Calculated properties

Within DFT-r2SCAN, tetragonal LaRuSn3 in I4mm, #107 is found to have a states at the Fermi level of 0.40 per eV per atom.
Sc11Fe4In9 in Cmmm was studied in DFT-r2SCAN, where its states at the Fermi level equals 0.47 per eV per atom.
tetragonal ScZr4In5 in P4/mmm, #123 was studied in DFT-r2SCAN, where its states at the Fermi level equals 0.58 per eV per atom.
Within DFT-r2SCAN, tetragonal TaIr3In2 in P4/mmm, #123 is found to have a states at the Fermi level of 0.54 per eV per atom.
Within r²SCAN+rVV10, orthorhombic La4SbAs2S in Imma, #74 is found to have a states at the Fermi level of 0.29 per eV per atom.
Within DFT-r2SCAN, tetragonal VMn2Zn in P4/mmm, #123 is found to have a states at the Fermi level of 0.60 per eV per atom.
Within DFT-r2SCAN, V6Mo5Fe in Immm is found to have a states at the Fermi level of 0.60 per eV per atom.
Within DFT-r2SCAN, BaCa5 in Cm is found to have a states at the Fermi level of 0.49 per eV per atom.
Within DFT-r2SCAN, Zr6CuBi2 in P-62m is found to have a states at the Fermi level of 0.76 per eV per atom.
tetragonal V5Cr4Pd in P4/mmm, #123 was studied in DFT-r2SCAN, where its states at the Fermi level equals 0.86 per eV per atom.
triclinic Ag4Ga2Al in P-1, #2 was studied in DFT-r2SCAN, where its states at the Fermi level equals 0.25 per eV per atom.
Within DFT-r2SCAN, cubic NiPdPtIn in F-43m, #216 is found to have a states at the Fermi level of 0.61 per eV per atom.
Within DFT-r2SCAN, orthorhombic NbAuZnAl in Pmmm, #47 is found to have a states at the Fermi level of 0.47 per eV per atom.
orthorhombic MoMnFe in Imma, #74 was studied in DFT-r2SCAN, where its states at the Fermi level equals 0.89 per eV per atom.
Within DFT-r2SCAN, hexagonal Mg3PtAl3Sn2 in P-62m, #189 is found to have a states at the Fermi level of 0.15 per eV per atom.
orthorhombic MgCo6Ga5 in Immm, #71 was studied in DFT-r2SCAN, where its states at the Fermi level equals 0.24 per eV per atom.